Calculated properties

At the r2SCAN meta-GGA level, Ga6MnSm2 in Fm-3m, cubic shows a Sm 5d electron count per atom (filled states) of 2.3, a normalized first moment of the occupied Sm 5d projected density of states about EF of -2.61 eV, a Mn 3d electron count per atom (filled states) of 5.7, a normalized first moment of the occupied Mn 3d projected density of states about EF of -2.60 eV, a Ga 4s electron count per atom (filled states) of 1.1 and a normalized first moment of the occupied Ga 4s projected density of states about EF of -6.41 eV.

According to G0W0+BSE, C3H5N9 in P-1, triclinic (ε_biax = +3% in the (001) plane) has a binding energy of the lowest zero-momentum exciton of 1.759 eV, a lowest dipole-allowed exciton energy of 5.749 eV and a refractive index at 589 nm including excitonic effects of 1.630.

According to r2SCAN meta-GGA, BaHf2O5 in C2/m, monoclinic has a G of 60.5 GPa, a modulus of elasticity in tension of 157 GPa, a lateral contraction ratio ν of 0.30, a D_calc of 7.99 g/cm³, a bulk modulus of 126 GPa and a Ranganathan–Ostoja-Starzewski anisotropy index of 0.63.

At the r2SCAN+U level, CaNi3(CO3)4 in R32 shows an effective DOS Nv (T = 300 K) of 7.9e+19 per cm³, a separation of the two highest valence bands in the VBM spin channel of 0.09 eV and a ΔE to VB top of opposite spin of 0.21 eV.

According to DFT (PBEsol), GeTiV in I4/mmm, tetragonal has a lowest optical phonon frequency at Γ (imaginary shown as negative) of 132.4 cm^-1.

According to r2SCAN+SOC, holes in MoO3 in Pc has a thermopower at 300 K for a doping level of 1e+18 cm⁻³ of 698 μV K⁻¹, a thermopower at 300 K for a doping level of 1e+19 cm⁻³ of 500 μV K⁻¹, a thermopower at 300 K for a doping level of 1e+20 cm⁻³ of 307 μV K⁻¹ and a thermopower at 300 K for a doping level of 1e+21 cm⁻³ of 156 μV K⁻¹.

According to r2SCAN+U, V7Sb3O24 in P1 has a total spin moment M_spin with spin–orbit coupling (SOC) of 2.00 μB per formula unit.

According to the RPA on the bulk modulus (on r2SCAN's orbitals), ordered Mg0.5Zn2.5Ir in I4mm, tetragonal has a random phase approximation (RPA) bulk modulus B of 148 GPa.

According to r2SCAN meta-GGA, AgCaSi3Yb in Fmmm, orthorhombic has an optical absorption per unit volume of a small spherical particle in water between 400 and 700 nm of 12 μm²/μm³ and an optical absorption per unit volume of a small spherical particle in water between 700 and 1350 nm of 6.0 μm²/μm³.

At the r2SCAN+U level, Mg2FeF6 in P42/mnm (at 600 K) shows a median MFP of heat-carrying phonons of 8.4 nm, a v_median of heat-carrying phonons of 3.2 km s⁻¹ and a median phonon lifetime (heat-carrying modes) of 2.3 ps.

According to r2SCAN+rVV10 with HSE06 band edges, Cu(001) on BaF2(111) (fluorite structure) has a barrier height ΦBn of 3.22 eV.

According to r2SCAN meta-GGA, diffusion of interstitial Sb in rhombohedral yttrium oxyfluoride in R-3m, rhombohedral (-1 charge state) (remark: In r2SCAN the search met a form with two or more host atoms on other elements' sites, 1.8 eV under the path's top) has a migration energy in the (0 0 1) plane of 1.77 eV and an upper limit of the migration energy for three-dimensional diffusion of 1.96 eV.

At the DFT (PBEsol) level, a Nb atom occupying a vanadium lattice site (Nb_V) in Mo7V in R-3m, rhombohedral (1 out of 4) shows a substitution energy of 0.1 eV.

At the r2SCAN meta-GGA level, Cu3Pd4 in C2/m, monoclinic (remark: elastically unstable) shows an elastic constant C11 of 243 GPa, an elastic constant C12 of 113 GPa, an elastic constant C13 of 152 GPa, an elastic constant C22 of 276 GPa, an elastic constant C23 of 92.8 GPa and an elastic constant C33 of 273 GPa.

At the r2SCAN meta-GGA level, B2Rh2Sr in I4/mmm, tetragonal shows an interband contribution to ε2 at 3 eV of 9.1 and an interband contribution to ε2 at 5 eV of 7.6.

At the r2SCAN meta-GGA level, CdFrI3(001) surface in C2/m, monoclinic (film thickness 12.2 Å) shows a surface ionisation energy of 6.1 eV.